| crystal | symmetry | system | functional | remark | result |
|---|---|---|---|---|---|
| VWB4 | Pmma | 2 + 2 superlattice | DFT-HSE06 | - | N(E) within ~0.4 eV of E$_{F}$ 0.318 states/eV per atom |
| monoclinic Ba$_{2}$CaS$_{4}$Sn | P2/m, No. 10 | - | DFT-HSE06 | - | calculated E$_{g}$^dir 2.53 eV; calculated band gap in the presence of spin-orbit coupling 2.13 eV; calculated lowest direct bandgap including spin-orbit interaction 2.50 eV |
| tetragonal Fe$_{6}$GeIr | P4/mmm, No. 123 | - | DFT-r2SCAN | - | EFG V$_{zz}$ (Ge) 1.12 ×10²¹ V/m²; EFG asymmetry parameter η at the Ge site 0.00; magnitude of e²qQ/h at the Ge site 5.30 MHz; highest ν$_{NQR}$(Ge) 0.883 MHz |
| triclinic Ag$_{2}$AsCuO$_{4}$ | P1, No. 1 | Cu vacancy defect, in the growth environment that most promotes this defect | r²SCAN with HSE06 band edges | further charges may be stable | formation energy in the -1 charge state with the Fermi level at the valence band maximum 1.06 eV |